Computed values

Ag₂ZrCl₆ in No. 148 was studied in r²SCAN+D3(BJ), where its bulk modulus K equals 23 GPa.
Within HSE06 + SOC, holes in the valence band of sulvanite Cu₃NbS₄ is found to have a peak τ-scaled power factor σS²/τ at 300 K of 16 ×10¹⁰ W/(m K² s), a peak τ-scaled power factor σS²/τ at 600 K of 41 ×10¹⁰ W/(m K² s) and a peak τ-scaled power factor σS²/τ at 900 K of 58 ×10¹⁰ W/(m K² s).
Within HSE, V_{Te} in Bi₃(TeO₆)(BO₃) in No. 173 is found to have a (4+/3+) transition level above the valence band of 0.20 eV, a (4+/3+) transition level below the conduction band of 3.83 eV, a (-/2-) double acceptor level above the valence band of 1.57 eV, a (-/2-) double acceptor level below the conduction band of 2.46 eV, a (2-/4-) transition level above the valence band of 1.90 eV and a (2-/4-) transition level below the conduction band of 2.13 eV.
AgAlPbSe4 in I-4 was studied in GGA-PBEsol (remark: doubtful: the gap is so narrow that the bands may be inverted), where its electron effective mass equals 0.06 m_e.
Within r²SCAN, Co2MnSe4 in Fd-3m (at 300 K) is found to have a frequency below which phonons contribute 50% of κL of 52 1/cm and a frequency below which phonons contribute 90% of κL of 129 1/cm.
a germanium/aluminum arsenide heterostructure, pseudomorphic on GaAs(110) was studied in HSE06 + SOC, where its VBM of Ge relative to AlAs equals 1.26 eV, its calculated bandgap of Ge equals 0.711 eV and its calculated bandgap of AlAs equals 1.97 eV. As measured, the interface of Ge with AlAs has a valence band offset of 0.95 eV (Ge's edge is the higher).
B₂₇-TiB (001)/cubic aluminum antimonide (110), lattice match 2 was studied in r²SCAN+rVV10 (remark: this method failed a lab check: work of separation), where its ideal work of separation (W_sep) equals 2.54 J m-2.
Within r²SCAN+D4 with independent particles and HSE06's gap, where absorption reaches 1 per μm, GeS in No. 63 (remark: by direct transitions alone, 0.26 eV above the indirect gap) is found to have an E(α = 1 μm⁻¹) of 1.16 eV.
Within r²SCAN, Zr₅GaSn₂ in No. 140 is found to have a modulus of rigidity of 57.1 GPa, a Young modulus of 147 GPa, a Poisson ratio of 0.28, a density ρ of 7.33 g/cm3, a bulk modulus under hydrostatic loading of 112 GPa and a universal elastic anisotropy (AU) of 0.36.
Within r²SCAN, HfFe₆Ge₆ in No. 71 is found to have a density of states at the Fermi level of 0.39 per eV per atom.
Within GGA-PBEsol, MgZn₄S₄Se in No. 160 is found to have an electron effective mass of 0.17 m_e.
Y₃MgRhIr₂In₂ in No. 38 was studied in r²SCAN, where its electric field gradient (EFG) Vzz at indium nuclei equals 3.49 ×10²¹ V/m², its ηQ(In) equals 0.94, its magnitude of the In quadrupole coupling constant equals 65.2 MHz and its highest-frequency In NQR line equals 10.0 MHz.
Y₂Zn₃Ga₄Al in No. 115 was studied in r²SCAN, where its elastic constant C11 equals 141 GPa, its elastic constant C12 equals 54.4 GPa, its elastic constant C13 equals 54.1 GPa, its elastic constant C33 equals 172 GPa, its elastic constant C44 equals 54.4 GPa and its elastic constant C66 equals 52.8 GPa.
Within AM05, La2Ag3Au in Pmm2 (remark: doubtful: it includes the strain energy of another functional's geometry) is found to have a formation energy of -0.39 eV atom⁻¹.
Within r²SCAN+rVV10, SbH3SO4F6 in P-1 is found to have an electric field gradient (EFG) Vzz at antimony nuclei of 1.33 ×10²¹ V/m², a ηQ(Sb) of 0.86, a magnitude of the Sb quadrupole coupling constant of 17.4 MHz, a highest-frequency Sb NQR line of 4.72 MHz, an electric field gradient (EFG) Vzz at sulfur nuclei of -5.23 ×10²¹ V/m² and a ηQ(S) of 0.39.
Within GGA-PBEsol, NiZnCl₆ in No. 148 is found to have a calculated Eg^dir of 0.462 eV.